Calculated properties

ErTaO4 [C2/c] (at 600 K) was studied in r2SCAN, where its median mean free path Λ of thermal energy carriers equals 8.8 nm, its median vg of heat-carrying phonons equals 2.7 km/s and its median lifetime of heat-carrying phonons equals 3.1 ps.

orthorhombic ZnBeSe₂ [No. 33] (T/K = 600) was studied in r2SCAN, where its median mean free path Λ of thermal energy carriers equals 67 nm, its median vg of heat-carrying phonons equals 2.5 km/s and its median lifetime of heat-carrying phonons equals 26 ps.